DFT results

Compound, Functional, Result
Mg0.3125Zn0.6875O/Mg0.375Cd0.125Zn0.5O on Mg0.0625Zn0.9375O(0001), HSE06 + SOC, conduction band discontinuity ΔEc (positive if higher in Mg0.375Cd0.125Zn0.5O) -0.246 eV; calculated band gap of Mg0.3125Zn0.6875O 3.148 eV; calculated band gap of Mg0.375Cd0.125Zn0.5O 2.979 eV
GaAs0.875P0.125/In0.625Ga0.375P on GaAs(001), HSE06 + SOC, conduction band discontinuity ΔEc (positive if higher in In0.625Ga0.375P) -0.026 eV; valence band discontinuity ΔEv (positive if higher in GaAs0.875P0.125) 0.370 eV; calculated band gap of GaAs0.875P0.125 1.401 eV; calculated band gap of In0.625Ga0.375P 1.745 eV